First-principles data

We ran r2SCAN meta-GGA on tetragonal AgPdSn4 (No. 123) and found that its unit cell volume is 144.2 Å³, its number of atoms in the cell is 6 and its volume per atom is 24.03 Å³.
We ran r2SCAN meta-GGA on orthorhombic CsPt4Te2 (No. 65) and found that its unit cell volume is 346.5 Å³ and its number of formula units Z is 2.
We ran r2SCAN+rVV10 on monoclinic Br2I2SiSr4 (No. 12) and found that its cell volume V is 1371 Å³ and its number of atoms in the cell is 36.
We ran DFT (PBEsol) on tetragonal CoIrNi2Si2 (No. 99) and found that its cell volume V is 69.81 Å³, its number of formula units Z is 1 and its volume per atom is 11.63 Å³.
We ran r2SCAN+U on rhombohedral LiMoO2 (No. 166) and found that its conventional cell volume (hexagonal axes, Z = 3) is 121.9 Å³.
We ran DFT-LDA on cubic LiRuSiV (No. 216) and found that its unit cell volume is 191.3 Å³, its number of atoms in the cell is 16 and its volume per atom is 11.95 Å³.
When trigonal As2In3Sb (No. 156) is calculated with DFT-LDA, the cell volume V (6 atoms) is 177.8 Å³.
When monoclinic Se5V (No. 5) is calculated with r2SCAN+rVV10, the unit cell volume (Z = 2) is 295.2 Å³.
We ran r2SCAN meta-GGA on monoclinic Al3BaPt2Sr (No. 8) and found that its unit cell volume (Z = 2) is 325.1 Å³ and its volume per atom is 23.22 Å³.
We ran SevenNet-l3i5 (machine-learned potential) on ZrCuAl (Imma) and found that its unit cell volume is 197.1 Å³ and its number of atoms in the cell is 12.
When epsilon-FeSi (P213) is calculated with PET-OMat-S (machine-learned potential), the unit cell volume is 87.91 Å³ and the number of formula units Z is 4.
When monoclinic NiPS (No. 14) is calculated with DFT (PBEsol), the volume of the conventional unit cell (12 atoms) is 168.3 Å³ and the volume per atom is 14.02 Å³.
When rhombohedral Al3PdRh3 (No. 148) is calculated with r2SCAN meta-GGA, the volume of the conventional unit cell (hexagonal axes) is 568.3 Å³ and the number of atoms in the cell is 42.
We ran r2SCAN+rVV10 on tetragonal Ag2AsKO4 (No. 121) and found that its unit cell volume is 239.2 Å³ and its number of formula units Z is 2.
We ran PBE+D3(BJ) on InVN2Cl2 (Cm) and found that its volume of the conventional unit cell (12 atoms) is 225.1 Å³.
When tetragonal TiWZn (No. 129) is calculated with r2SCAN meta-GGA, the cell volume V is 94.02 Å³, the number of atoms in the cell is 6 and the volume per atom is 15.67 Å³.